Computed values

## L21 Pd2ZrIn
PET-MAD (a learned potential that was trained on r2SCAN), at its own relaxed structure and not DFT's results
formation energy: -0.76 eV per atom

## CaGa2Se4 (Fddd, No. 70), Ga self-interstitial
r2SCAN with HSE06 band edges results
remark: further charges may be stable
transition level above valence band (+3/+1): 0.35 eV
transition level below conduction band (+3/+1): 2.68 eV

## MgCd2Sc6In3 (C2/m, No. 12)
PBEsol results
bulk modulus: 72 GPa

## Zr(0001)/YF3(010) (β-YF3 type)
r2SCAN+rVV10 results
remark: this method failed a lab check: a work of adhesion's change between two substrates
work of separation: 0.84 J/m²
work of adhesion (at most twice the metal's surface energy): 0.84 J/m²
contact angle: 125 degrees

## NpBr4 (I41/amd, No. 141), (100) biaxial strain, ε = +1.5%
PBEsol results
remark: doubtful
density of states within about 0.2 eV of the Fermi level: 1.505 states/eV per atom
spin polarisation near the Fermi level: 100 %

## LiAmF4 (I41/a, No. 88)
r2SCAN results
sizes of spin moments (with spin-orbit coupling, Am): 5.30 μB

## Ca4ZnTa3N8 (R-3m, No. 166)
r2SCAN results
field gradient Vzz (Zn): 1.21 ×10²¹ V/m²
field gradient's asymmetry (Zn): 0.00
quadrupole coupling size (Zn): 3.55 MHz
highest NQR line (Zn): 1.07 MHz
field gradient Vzz (Ta): 14.3 ×10²¹ V/m²
field gradient's asymmetry (Ta): 0.14

## Y2Pd2Si (C2/c, No. 15)
r2SCAN results
volume: 19.9 Å³ per atom